DFT results

[r2SCAN] Ba4PtS3 (space group No. 123): cell volume V (Z = 1) = 264.3 Å³
[PET-OMAD-S (machine-learned potential)] Al4Sb3As (space group No. 215): cell volume V (8 atoms) = 219.8 Å³
[r2SCAN] η-AuSn4 (space group Ccce): cell volume V = 510.2 Å³, number of atoms in the cell = 20
[PET-OMAD-S (machine-learned potential)] HgZn3Se3Te (space group Imm2): cell volume V = 807.8 Å³, number of atoms in the cell = 32, volume per atom = 25.24 Å³
[PET-OMat-S (machine-learned potential)] CaZn3Ga (space group No. 107): cell volume V (10 atoms) = 194.8 Å³, volume per atom = 19.48 Å³
[PBE] Eu2Mg (space group No. 140): cell volume V (Z = 4) = 446.2 Å³
[PBEsol] SrInP (space group No. 129): cell volume V (6 atoms) = 167.4 Å³
[revPBE+D3] B2 MgAg (space group No. 221): cell volume V (Z = 1) = 34.06 Å³
[optB88-vdW] bcc sodium: cell volume V = 71.36 Å³, number of atoms in the cell = 2
[r2SCAN] BaSrAgGe (space group No. 216): cell volume V (Z = 4) = 495.7 Å³, volume per atom = 30.98 Å³
[PET-OMAD-S (machine-learned potential)] RuWO5 (space group No. 51): cell volume V = 180.7 Å³, number of atoms in the cell = 14
[r2SCAN] pyrochlore Yb2V2O7: cell volume V (Z = 8) = 979.4 Å³
[MACE-MPA-0 (machine-learned potential)] SrCaWO5 (space group No. 1): cell volume V = 132.5 Å³, number of atoms in the cell = 8
[r2SCAN] ZrIn4 (space group No. 65): cell volume V (Z = 4) = 465.2 Å³
[vdW-DF-C09] MgCd3S3Se (space group No. 8): cell volume V = 400.1 Å³, number of formula units Z = 2
[PBEsol] RuCo4 (space group No. 12): cell volume V (Z = 2) = 109.3 Å³, volume per atom = 10.93 Å³